Simulation summary

Formula	Space group	Theory	Remark	Result	measured
K3Zn2NiF9	P-3m1	r2SCAN+U	-	convex hull distance ΔE_hull 2 meV/atom; density 4.03 g/cm³	-
K₅Fr₂O₂Br₃	I4/mmm, tetragonal	r2SCAN+rVV10	-	convex hull distance ΔE_hull 0.0 meV/atom; density 3.96 g/cm³; E_form (SOC) -1.608 eV atom⁻¹	-
SnMgNaCl₆	P3̄1c, trigonal	r2SCAN+rVV10	-	convex hull distance ΔE_hull 76 meV/atom; atomization energy per atom 3.29 eV atom⁻¹; density 2.82 g/cm³; E_form (SOC) -1.698 eV atom⁻¹	-
PdK₂F₅	P4/mmm, tetragonal	r2SCAN	-	convex hull distance ΔE_hull 27 meV/atom; atomization energy per atom 3.61 eV atom⁻¹; density 3.29 g/cm³	-
ZnSb₂F₁₂ (zinc hexafluoroantimonate)	P1̄, triclinic	r2SCAN+rVV10	-	convex hull distance ΔE_hull 0.0 meV/atom; atomization energy per atom 3.73 eV atom⁻¹; density 4.67 g/cm³; E_form (SOC) -2.528 eV atom⁻¹	-
Zn2Ta2O7	C2/c	r2SCAN	-	convex hull distance ΔE_hull 77 meV/atom; atomization energy per atom 6.03 eV atom⁻¹; density 6.76 g/cm³; E_form (SOC) -2.504 eV atom⁻¹	-
YSF	R-3m	r2SCAN	-	convex hull distance ΔE_hull 32 meV/atom; atomization energy per atom 5.97 eV atom⁻¹; density 3.97 g/cm³	YSF (hexagonal β, P63/mmc): density = 3.93 g/cm³ (293 K, directly measured, not X-ray, direct density measurement)
ErCsGeSe₃	P2₁/m, monoclinic	r2SCAN+rVV10	4f levels left out	convex hull distance ΔE_hull 18 meV/atom; density 5.33 g/cm³	-
LiSbB₂O₆	P2₁/c, monoclinic	r2SCAN	-	convex hull distance ΔE_hull 39 meV/atom; atomization energy per atom 5.53 eV atom⁻¹; density 4.15 g/cm³; E_form (SOC) -2.172 eV atom⁻¹	-
C₁₈H₁₂F₄I₂N₂	P1̄, triclinic	r2SCAN+rVV10	-	convex hull distance ΔE_hull 343 meV/atom; atomization energy per atom 4.99 eV atom⁻¹; density 2.22 g/cm³; E_form (SOC) -0.176 eV atom⁻¹	-
Rb3Bi2Cl6F3	P-3m1	r2SCAN+rVV10	-	convex hull distance ΔE_hull 70 meV/atom; atomization energy per atom 3.37 eV atom⁻¹; density 4.14 g/cm³; E_form (SOC) -2.010 eV atom⁻¹	-
Cu₂Fe₃VP₆O₂₄	P1, triclinic	r2SCAN+U	-	convex hull distance ΔE_hull 50 meV/atom; density 3.54 g/cm³	-
NbOF3	P42/mnm	r2SCAN+rVV10	-	convex hull distance ΔE_hull 64 meV/atom; atomization energy per atom 5.68 eV atom⁻¹; density 4.20 g/cm³	-
ScYRb₂Se₄	P2/m, monoclinic	r2SCAN+rVV10	-	convex hull distance ΔE_hull 10 meV/atom; atomization energy per atom 4.57 eV atom⁻¹; density 4.49 g/cm³	-
RbNiPdF6	C2	r2SCAN+U	-	convex hull distance ΔE_hull 68 meV/atom; density 3.95 g/cm³	-
CsRb2OCl	Amm2	r2SCAN+rVV10	-	convex hull distance ΔE_hull 51 meV/atom; atomization energy per atom 2.89 eV atom⁻¹; density 3.68 g/cm³	-
CoLi₄GeO₆	C2, monoclinic	r2SCAN+U	-	convex hull distance ΔE_hull 0.0 meV/atom; density 4.31 g/cm³	-
NaRuF5	C2/c	r2SCAN	-	convex hull distance ΔE_hull 5 meV/atom; atomization energy per atom 4.00 eV atom⁻¹; density 3.54 g/cm³	-
CrTlO₄	Pnma, orthorhombic	r2SCAN	-	convex hull distance ΔE_hull 0.0 meV/atom; atomization energy per atom 4.34 eV atom⁻¹; density 5.76 g/cm³; E_form (SOC) -1.487 eV atom⁻¹	-
TaRaKS₄	P2₁/m, monoclinic	r2SCAN+rVV10	-	convex hull distance ΔE_hull 19 meV/atom; atomization energy per atom 4.98 eV atom⁻¹; density 4.48 g/cm³; E_form (SOC) -1.662 eV atom⁻¹	-
KGdB₄H₁₆	P2₁/c, monoclinic	r2SCAN	-	convex hull distance ΔE_hull 13 meV/atom; atomization energy per atom 3.39 eV atom⁻¹; density 1.93 g/cm³	-
CrCaO₃	P1̄, triclinic	r2SCAN+U	-	convex hull distance ΔE_hull 97 meV/atom; density 4.00 g/cm³	-
Li3Pb2USe6	C2/m	r2SCAN+rVV10	-	convex hull distance ΔE_hull 8 meV/atom; atomization energy per atom 3.93 eV atom⁻¹; density 6.48 g/cm³; E_form (SOC) -1.124 eV atom⁻¹	-
SnAl₂MgO₆	R3, rhombohedral	r2SCAN	-	convex hull distance ΔE_hull 69 meV/atom; atomization energy per atom 5.69 eV atom⁻¹; density 5.01 g/cm³; E_form (SOC) -2.768 eV atom⁻¹	-
La₂CaTe₄	Cmcm, orthorhombic	r2SCAN+rVV10	-	convex hull distance ΔE_hull 111 meV/atom; atomization energy per atom 4.74 eV atom⁻¹; density 5.33 g/cm³; E_form (SOC) -1.780 eV atom⁻¹	-
In₃PS₃	Pmn2₁, orthorhombic	r2SCAN+rVV10	-	convex hull distance ΔE_hull 59 meV/atom; atomization energy per atom 3.55 eV atom⁻¹; density 4.27 g/cm³	In3PS3 (cubic): density = 4.99 g/cm³
AgNaCsI₃	P2₁/m, monoclinic	r2SCAN+rVV10	-	convex hull distance ΔE_hull 19 meV/atom; atomization energy per atom 2.74 eV atom⁻¹; density 4.49 g/cm³; E_form (SOC) -1.154 eV atom⁻¹	-
Cs2LiRh3F12	R-3m	r2SCAN	-	convex hull distance ΔE_hull 0.0 meV/atom; atomization energy per atom 3.95 eV atom⁻¹; density 4.83 g/cm³	-
PaNaRb₂Se₄	P2/m, monoclinic	r2SCAN+rVV10	-	convex hull distance ΔE_hull 19 meV/atom; atomization energy per atom 4.11 eV atom⁻¹; density 4.97 g/cm³; E_form (SOC) -1.558 eV atom⁻¹	-
VZnO₃	Cmcm, orthorhombic	r2SCAN+U	-	convex hull distance ΔE_hull 5 meV/atom; density 3.92 g/cm³	-
NaKCs₂Te₂	Ibam, orthorhombic	r2SCAN+rVV10	-	convex hull distance ΔE_hull 21 meV/atom; atomization energy per atom 2.67 eV atom⁻¹; density 3.76 g/cm³; E_form (SOC) -1.230 eV atom⁻¹	-
Li2SiO3	Cmc21	r2SCAN	-	convex hull distance ΔE_hull 0.0 meV/atom; atomization energy per atom 5.46 eV atom⁻¹; density 2.55 g/cm³	density = 2.52 g/cm³